According to WC, ScLu<sub>2</sub>AlO<sub>6</sub> in R3 has a cell volume (hexagonal axes, Z = 3) of 349.6 Å³.

At the PET-OMat-S+D3(BJ) (machine-learned potential) level, AlGa<sub>3</sub>N<sub>4</sub> in P3m1 shows a unit cell volume of 89.85 Å³, a number of formula units Z of 1 and a volume per atom of 11.23 Å³.

At the r2SCAN level, Ca<sub>2</sub>SSe in P-6m2 shows a cell volume of 120.5 Å³ and a number of formula units Z of 1.

According to SevenNet-0 (machine-learned potential), La<sub>4</sub>Al<sub>3</sub>GaO<sub>12</sub> in P-1 has a unit cell volume of 228.1 Å³, a number of formula units Z of 1 and a volume per atom of 11.40 Å³.

According to HSE06, Nb<sub>6</sub>CuAsP in P-6 has a volume of the conventional unit cell (9 atoms) of 146.9 Å³.

At the PBEsol0+SOC level, MgCd<sub>2</sub>STe<sub>2</sub> in C2 shows a volume of the conventional unit cell (Z = 2) of 321.5 Å³.

According to PBE, Al2 Ga1 In1 O8 Si1 in Cm has a unit cell volume (26 atoms) of 279.6 Å³.

At the r2SCAN level, Li<sub>2</sub>MnOSe in Imma shows a conventional cell volume (20 atoms) of 263.4 Å³.

At the r2SCAN level, Nb2RuB6 in P6/mmm shows a cell volume (9 atoms) of 81.00 Å³.

According to PBE+U, Pb<sub>4</sub>Hf<sub>2</sub>V<sub>2</sub>O<sub>13</sub> in Imm2 has a cell volume V of 592.6 Å³ and a number of formula units Z of 2.

According to r²SCAN+rVV10, Al2SeF4 in C2/m has a unit cell volume (Z = 4) of 442.7 Å³.

At the PBEsol level, La<sub>3</sub>Cu<sub>4</sub>Al<sub>4</sub> in I-43m shows a cell volume V of 437.4 Å³ and a number of atoms in the cell of 22.